DFT results

DFT-r2SCAN predicts that Mg2WO5 [Cmcm] has a magnetic moment of 0.00 μB per formula unit.